r²SCAN run on Ga6InY12 [Im-3] finished: interband ε2 (0.5 eV) = 42, interband ε2 (0.75 eV) = 35, interband ε2 (1 eV) = 33, interband ε2 (1.25 eV) = 32, interband ε2 (1.5 eV) = 26, interband ε2 (2 eV) = 23
r²SCAN run on AuPdLa [Cmcm] finished: interband ε2 (0.5 eV) = 37, interband ε2 (0.75 eV) = 36, interband ε2 (1 eV) = 29, interband ε2 (1.25 eV) = 23, interband ε2 (1.5 eV) = 17, interband ε2 (2 eV) = 14
r²SCAN run on ZrTi2InN [P4/mmm] finished: interband ε2 (0.5 eV) = 56, interband ε2 (0.75 eV) = 38, interband ε2 (1 eV) = 29, interband ε2 (1.25 eV) = 22, interband ε2 (1.5 eV) = 19, interband ε2 (2 eV) = 23
r²SCAN run on NbGa2Al [I4/mmm] finished: interband ε2 (0.5 eV) = 8.9, interband ε2 (0.75 eV) = 9.2, interband ε2 (1 eV) = 11, interband ε2 (1.25 eV) = 12, interband ε2 (1.5 eV) = 21, interband ε2 (2 eV) = 21
r²SCAN run on IrSc3B7 [Cmcm] finished: interband ε2 (0.5 eV) = 40, interband ε2 (0.75 eV) = 32, interband ε2 (1 eV) = 27, interband ε2 (1.25 eV) = 19, interband ε2 (1.5 eV) = 13, interband ε2 (2 eV) = 14
r²SCAN run on GaTcTi2 [P4/mmm] finished: interband ε2 (0.5 eV) = 27, interband ε2 (0.75 eV) = 26, interband ε2 (1 eV) = 29, interband ε2 (1.25 eV) = 32, interband ε2 (1.5 eV) = 27, interband ε2 (2 eV) = 27
r²SCAN run on GaCa2SrO [P4/mmm] finished: interband ε2 (0.5 eV) = 7.2, interband ε2 (0.75 eV) = 3.9, interband ε2 (1 eV) = 5.0, interband ε2 (1.25 eV) = 4.4, interband ε2 (1.5 eV) = 4.7, interband ε2 (2 eV) = 8.3
r²SCAN run on Ga6YCa2 [P6/mmm] finished: interband ε2 (3 eV) = 12, interband ε2 (5 eV) = 7.8
r2SCAN+rVV10 run on Ga2La2Te [R-3m] finished: interband ε2 (3 eV) = 9.7, interband ε2 (5 eV) = 10
r²SCAN run on LiMgPdSn-type RuCoVSi finished: interband ε2 (3 eV) = 34, interband ε2 (5 eV) = 12
r²SCAN run on Ba2CaPt7Al2 [R-3m] finished: interband ε2 (3 eV) = 9.8, interband ε2 (5 eV) = 6.2
r²SCAN run on Ir3Ni [I4/mmm] finished: interband ε2 (0.5 eV) = 202, interband ε2 (0.75 eV) = 131, interband ε2 (1 eV) = 93, interband ε2 (1.25 eV) = 61, interband ε2 (1.5 eV) = 52, interband ε2 (2 eV) = 35
r²SCAN run on Au2LaSi [Cmcm] finished: interband ε2 (0.5 eV) = 38, interband ε2 (0.75 eV) = 31, interband ε2 (1 eV) = 27, interband ε2 (1.25 eV) = 18, interband ε2 (1.5 eV) = 21, interband ε2 (2 eV) = 20
r²SCAN run on Cu2CdMnS4 [I-42m] finished: interband ε2 (0.5 eV) = 50, interband ε2 (0.75 eV) = 19, interband ε2 (1 eV) = 6.2, interband ε2 (1.25 eV) = 2.8, interband ε2 (1.5 eV) = 1.4, interband ε2 (2 eV) = 0.78
r²SCAN run on GaRhRuNb [I-4m2] finished: interband ε2 (0.5 eV) = 8.1, interband ε2 (0.75 eV) = 11, interband ε2 (1 eV) = 13, interband ε2 (1.25 eV) = 15, interband ε2 (1.5 eV) = 20, interband ε2 (2 eV) = 25
r²SCAN run on Re3P4 [C2/m] finished: interband ε2 (3 eV) = 13, interband ε2 (5 eV) = 15